Computed values

[r2SCAN+rVV10] Au2GeTe2 (P21/c): elastic stiffness C11 = 33.1 GPa, elastic stiffness C12 = 25.4 GPa, elastic stiffness C13 = 21.8 GPa, elastic stiffness C22 = 35.3 GPa, elastic stiffness C23 = 32.4 GPa, elastic stiffness C33 = 60.5 GPa
[DFT (r2SCAN)] Cs2Li2TiO4 (P-1): elastic stiffness C45 = -1.6 GPa, elastic stiffness C46 = 0.8 GPa, elastic stiffness C56 = -5.7 GPa
[r2SCAN+rVV10] WZ indium monophosphide: elastic stiffness C11 = 119 GPa, elastic stiffness C12 = 52.1 GPa, elastic stiffness C13 = 38.6 GPa, elastic stiffness C33 = 138 GPa, elastic stiffness C44 = 27.6 GPa
[DFT (r2SCAN)] Ba2Zn7F18 (P-1): elastic stiffness C24 = -3.8 GPa, elastic stiffness C25 = -0.3 GPa, elastic stiffness C26 = -4.7 GPa, elastic stiffness C34 = 3.6 GPa, elastic stiffness C35 = -4.3 GPa, elastic stiffness C36 = 1.6 GPa